First-principles data

When orthorhombic BaHfAlP3 (Cmcm, No. 63) is calculated with r²SCAN+rVV10, the mass density is 5.26 g/cm3, the energy above the convex hull of competing phases is 24 meV/atom, the atomisation energy per atom is 5.05 eV/atom and the density of states at the Fermi energy is 0.02 per eV per atom.

We ran DFT-r2SCAN on monoclinic NaAs2F7 (C2, No. 5) and found that its mass density is 3.27 g/cm3, its energy above the convex hull of competing phases is 9 meV/atom and its atomisation energy per atom is 3.71 eV/atom.

We ran DFT-r2SCAN on rhombohedral CeCo2Ni (R-3m, No. 166) and found that its mass density is 9.08 g/cm3, its energy above the convex hull of competing phases is 16 meV/atom, its atomisation energy per atom is 4.70 eV/atom and its density of states at the Fermi energy is 0.81 per eV per atom.

We ran DFT-PBE on monoclinic BaB2O3F2 (P21, No. 4) and found that its mass density is 4.49 g/cm3, its energy above the convex hull of competing phases is 0 meV/atom and its atomisation energy per atom is 6.21 eV/atom.

When trigonal Li2SrCaBi2 (P-3m1, No. 164) is calculated with DFT-r2SCAN, the mass density is 5.59 g/cm3 and the atomisation energy per atom is 2.91 eV/atom.

We ran DFT-r2SCAN on La5Tl3 (I4/mcm) and found that its mass density is 8.15 g/cm3, its energy above the convex hull of competing phases is -37 meV/atom, its atomisation energy per atom is 3.72 eV/atom and its density of states at the Fermi energy is 0.72 per eV per atom.

When rhombohedral SrCa2SnS4 (R-3m, No. 166) is calculated with DFT-r2SCAN, the mass density is 3.48 g/cm3, the energy above the convex hull of competing phases is 59 meV/atom and the atomisation energy per atom is 4.54 eV/atom.

When rhombohedral K2Mg(SeO3)2 (R-3m, No. 166) is calculated with r²SCAN+rVV10, the mass density is 3.69 g/cm3, the energy above the convex hull of competing phases is -16 meV/atom and the atomisation energy per atom is 4.15 eV/atom.

We ran r²SCAN+rVV10 on hexagonal Mg3SbN (P63/mmc, No. 194) and found that its mass density is 3.92 g/cm3, its energy above the convex hull of competing phases is 166 meV/atom, its atomisation energy per atom is 3.22 eV/atom and its density of states at the Fermi energy is 0.12 per eV per atom.

When U4Co7Si6 (Im-3m) is calculated with DFT-r2SCAN, the mass density is 9.81 g/cm3, the energy above the convex hull of competing phases is 170 meV/atom, the atomisation energy per atom is 5.28 eV/atom and the density of states at the Fermi energy is 1.12 per eV per atom.

When orthorhombic K5Pd2As2 (Cmcm, No. 63) is calculated with r²SCAN+rVV10, the mass density is 3.55 g/cm3, the atomisation energy per atom is 2.59 eV/atom and the density of states at the Fermi energy is 0.326 per eV per atom.

We ran DFT-PBE on tetragonal Nd2LuO4Br (P4/nbm, No. 125) and found that its mass density is 6.70 g/cm3 and its energy above the convex hull of competing phases is 166 meV/atom.

When monoclinic Cs2BiGaF6 (C2/m, No. 12) is calculated with DFT-r2SCAN, the mass density is 4.85 g/cm3 and the atomisation energy per atom is 3.88 eV/atom.

We ran DFT-r2SCAN on monoclinic Rb2HgPdF6 (P21/c, No. 14) and found that its mass density is 5.72 g/cm3, its energy above the convex hull of competing phases is 17 meV/atom and its atomisation energy per atom is 3.27 eV/atom.

We ran DFT-r2SCAN on triclinic Na2As2SeS3 (P1, No. 1) and found that its mass density is 3.15 g/cm3, its energy above the convex hull of competing phases is 0 meV/atom and its atomisation energy per atom is 3.12 eV/atom.

We ran DFT-r2SCAN on Ba2LaCu3O6 (P4/mmm) and found that its mass density is 6.36 g/cm3, its energy above the convex hull of competing phases is -22 meV/atom, its atomisation energy per atom is 5.16 eV/atom and its density of states at the Fermi energy is 0.15 per eV per atom.